Simulation summary

Task: estimate the r2SCAN result for Sr₂Li₃AgAl₂Se₈ [P2, #3] (remark: doubtful: it includes the strain energy of another functional's geometry).
Answer: mixing energy relative to SrAg₂AlSe₄ and SrLi₂AlSe₄ in the I222 structure -35.95 meV per atom